Calculated properties

Task: estimate the DFT-PBE result for CeGeTi in P4/nmm.
Answer: density 6.57 g/cm³, energy above competing phases 14 meV/atom, cohesive energy 5.04 eV/atom and states at Fermi level 1.91 per eV per atom

Task: estimate the r2SCAN+rVV10 result for Gd2I2Sn in P-3m1.
Answer: density 6.34 g/cm³, energy above competing phases -24 meV/atom and cohesive energy 4.27 eV/atom

Task: estimate the DFT-r2SCAN result for Ba2BC2N2(CN) in P21/m.
Answer: density 3.60 g/cm³ and cohesive energy 5.74 eV/atom

Q: What does DFT-PBE give for IrSn in P21/m?
A: The density is 13.08 g/cm³, the energy above competing phases is 33 meV/atom, the cohesive energy is 5.42 eV/atom and the states at Fermi level is 0.46 per eV per atom.

Task: estimate the r2SCAN+rVV10 result for Cs2MgI2Br2 in I4/mmm.
Answer: density 4.26 g/cm³, energy above competing phases 7 meV/atom and cohesive energy 3.09 eV/atom

Task: estimate the r2SCAN+U result for CrF6Ni in R-3.
Answer: density 3.99 g/cm³

Task: estimate the r2SCAN+rVV10 result for RbAuBr3 in I4/mmm.
Answer: density 5.37 g/cm³, energy above competing phases -4 meV/atom and cohesive energy 2.78 eV/atom

Task: estimate the DFT-r2SCAN result for BiFI2La in P3m1.
Answer: density 5.92 g/cm³, energy above competing phases 16 meV/atom and cohesive energy 4.07 eV/atom